crystal  space group  system  functional  result
L12 Ni3Pt  -  (110) in-plane biaxial strain of +1%  PBEsol+DMFT  Sommerfeld parameter γ 43.16 mJ/(mol K²)
ZrAm4O10  R-3m, No. 166  -  DFT-r2SCAN  E_above_hull 32 meV atom⁻¹; cohesive energy per atom 6.07 eV per atom; electronic density of states at the Fermi level N(E_F) 0.59 per eV per atom; bare linear specific-heat coefficient γ_b 20.8 mJ/(mol K²); mass density 10.76 g/cm3; formation energy E_f calculated with spin–orbit coupling (SOC) -3.287 eV per atom
AlCo4W  F-43m, No. 216  -  PBEsol+DMFT  Sommerfeld parameter γ 31.128 mJ/(mol K²)
Sr5Zn2In  I4/mcm  -  DFT-r2SCAN  E_above_hull 0.0 meV atom⁻¹; cohesive energy per atom 2.06 eV per atom; electronic density of states at the Fermi level N(E_F) 0.62 per eV per atom; bare linear specific-heat coefficient γ_b 11.76 mJ/(mol K²); mass density 3.83 g/cm3
Ga2Au3Pd3  P-62m, No. 189  -  DFT-r2SCAN  E_above_hull 37 meV atom⁻¹; cohesive energy per atom 3.90 eV per atom; electronic density of states at the Fermi level N(E_F) 0.47 per eV per atom; bare linear specific-heat coefficient γ_b 8.80 mJ/(mol K²); mass density 13.77 g/cm3; formation energy E_f calculated with spin–orbit coupling (SOC) -0.368 eV per atom
La6Ge2PSe3  C2/m  -  r2SCAN+rVV10  E_above_hull 0.0 meV atom⁻¹; cohesive energy per atom 5.60 eV per atom; electronic density of states at the Fermi level N(E_F) 0.22 per eV per atom; bare linear specific-heat coefficient γ_b 6.2 mJ/(mol K²); mass density 5.92 g/cm3
Co3Mg3Si8  F-43m, No. 216  -  DFT-r2SCAN  E_above_hull 96 meV atom⁻¹; cohesive energy per atom 4.27 eV per atom; electronic density of states at the Fermi level N(E_F) 0.40 per eV per atom; bare linear specific-heat coefficient γ_b 13.2 mJ/(mol K²); mass density 3.92 g/cm3
TaTiB4  I-4m2, No. 119  -  DFT-r2SCAN  E_above_hull 23 meV atom⁻¹; cohesive energy per atom 7.15 eV per atom; electronic density of states at the Fermi level N(E_F) 0.21 per eV per atom; bare linear specific-heat coefficient γ_b 3.06 mJ/(mol K²); mass density 8.57 g/cm3; formation energy E_f calculated with spin–orbit coupling (SOC) -0.916 eV per atom